{"compound": "BaZrO3(110) [Pm-3m]/ZnSnAs2(110) [I-42d] interface", "method": "r2SCAN+rVV10", "W_sep [J/m²]": 1.18, "d_min (film–substrate) [Å]": 2.04, "interface dipole (ID) [eV]": -1.24}
{"compound": "Al4SnSe7", "space_group": "Pmn21", "system": "119Sn Mössbauer spectrum", "method": "r2SCAN+rVV10", "Sn isomer shift δ (vs. CaSnO3 or SnO2) [mm/s]": 3.50, "Sn Mössbauer ΔEQ [mm/s]": 1.18, "main component Vzz of the EFG tensor at Sn [×10²¹ V/m²]": -13.4, "ηQ(Sn)": 0.63}
{"compound": "La8As4PSe3", "space_group": "#166", "method": "r2SCAN+rVV10", "unscreened plasma energy of the conduction electrons [eV]": 3.84, "lowest plasmon excitation energy [eV]": 1.28, "width of the transparency window above the plasmon [eV]": 0.44, "solar absorptivity of the opaque material [%]": 63, "daylight transmission at 10 nm thickness [%]": 56, "spectral width of the hyperbolic regime [eV]": 0.00}
{"compound": "La2MoO6", "space_group": "#142", "system": "Vac(La)", "method": "hybrid DFT (HSE06)", "(2+/3+) level relative to the valence band maximum [eV]": 0.63, "(2+/3+) level's depth below the conduction band minimum [eV]": 3.37, "(+/2+) level relative to the valence band maximum [eV]": 1.20, "(+/2+) level's depth below the conduction band minimum [eV]": 2.80, "(0/+) level relative to the valence band maximum [eV]": 1.54, "donor ionization energy (0/+) [eV]": 2.46}